r²SCAN+rVV10 gives C6H12Cl2CuN4O4 (No. 14) an occupation n_2p per N atom of 4.1, a VBM-referenced center of mass of the occupied N 2p partial DOS of -6.14 eV, an occupation n_1s per H atom of 0.5, a VBM-referenced center of mass of the occupied H 1s partial DOS of -7.28 eV, an occupation n_3p per Cl atom of 5.7 and a VBM-referenced center of mass of the occupied Cl 3p partial DOS of -1.33 eV.
r2SCAN meta-GGA gives Ti2RhPtCu2Al2 (No. 115) an occupation n_3d per Ti atom of 2.9, an occupied Ti 3d band center relative to the Fermi level of -2.32 eV, an occupation n_4d per Rh atom of 8.4, an occupied Rh 4d band center relative to the Fermi level of -3.21 eV, an occupation n_5d per Pt atom of 8.9 and an occupied Pt 5d band center relative to the Fermi level of -4.40 eV.
r2SCAN meta-GGA predicts that Sr2Cu3InGe4 (No. 115) has an occupation n_3d per Cu atom of 9.7, an occupied Cu 3d band center relative to the Fermi level of -3.24 eV, an occupation n_5s per In atom of 1.0, an occupied In 5s band center relative to the Fermi level of -6.68 eV, an occupation n_5p per In atom of 2.2 and an occupied In 5p band center relative to the Fermi level of -4.27 eV.
r2SCAN meta-GGA predicts that BaMg2Ag2Ga2 (No. 166) has an occupation n_5p per Ba atom of 6.0, an occupied Ba 5p band center relative to the Fermi level of -13.67 eV, an occupation n_4d per Ag atom of 9.8, an occupied Ag 4d band center relative to the Fermi level of -5.10 eV, an occupation n_4s per Ga atom of 1.6 and an occupied Ga 4s band center relative to the Fermi level of -5.91 eV.
r2SCAN meta-GGA gives KCaCuF6 (Imma) an occupation n_3p per K atom of 6.0, a VBM-referenced center of mass of the occupied K 3p partial DOS of -9.87 eV, an occupation n_3d per Cu atom of 8.7, a VBM-referenced center of mass of the occupied Cu 3d partial DOS of -3.50 eV, an occupation n_2p per F atom of 5.7 and a VBM-referenced center of mass of the occupied F 2p partial DOS of -2.04 eV.
r2SCAN meta-GGA predicts that Sc8MnZn2 (No. 12) has an occupation n_3d per Sc atom of 2.0, an occupied Sc 3d band center relative to the Fermi level of -1.25 eV, an occupation n_3d per Mn atom of 5.6, an occupied Mn 3d band center relative to the Fermi level of -2.88 eV, an occupation n_3d per Zn atom of 9.9 and an occupied Zn 3d band center relative to the Fermi level of -7.34 eV.
r2SCAN meta-GGA gives Y3Mg3CuAuGa (No. 174) an occupation n_4d per Y atom of 2.3, an occupied Y 4d band center relative to the Fermi level of -1.73 eV, an occupation n_3d per Cu atom of 9.8, an occupied Cu 3d band center relative to the Fermi level of -3.05 eV, an occupation n_5d per Au atom of 9.6 and an occupied Au 5d band center relative to the Fermi level of -5.15 eV.
r2SCAN meta-GGA gives Sc3AlO6 (No. 148) an occupation n_3d per Sc atom of 1.2, a VBM-referenced center of mass of the occupied Sc 3d partial DOS of -2.25 eV, an occupation n_3p per Al atom of 0.6, a VBM-referenced center of mass of the occupied Al 3p partial DOS of -3.37 eV, an occupation n_2p per O atom of 5.0 and a VBM-referenced center of mass of the occupied O 2p partial DOS of -1.85 eV.